First-principles data

Cl2 Cu1 [I-42d, #122] by r2SCAN+rVV10 → density 3.25 g/cm³, energy above competing phases 105 meV/atom, cohesive energy 2.95 eV/atom [experiment: Cl2 Cu1 (C2/m): cohesive energy 192.4 kcal/mol (298 K); Cl2 Cu1 (tolbachite, C2/m): density 3.4 g/cm³]